Calculated properties

Task: estimate the PBEsol result for orthorhombic HfZr2TaSi4 (Pmmm) (under an applied pressure of 1.5 GPa).
Answer: maximum distance from Zr to its first-shell neighbors 3.036 angstrom and ΔV/V -1.143 %

Q: What does PBEsol give for orthorhombic SZO (SrZrO3) (Pnma)?
A: The maximum distance from Zr to its first-shell neighbors is 2.097 angstrom.